DFT results

With HSE06 with spin–orbit coupling, we obtain for Ba2MgP2 (space group Ibam) a undoped Seebeck coefficient (a, 600 K) of -372 μV/K, a undoped Seebeck coefficient (a, 900 K) of -326 μV/K, a undoped Seebeck coefficient (b, 900 K) of -199 μV/K and a undoped Seebeck coefficient (c, 900 K) of -132 μV/K.

Calculations on RbAlIn2I6 (space group R3) with DFT-r2SCAN yield a lowest optical phonon at the zone centre (negative if imaginary) of 24.93 cm⁻¹.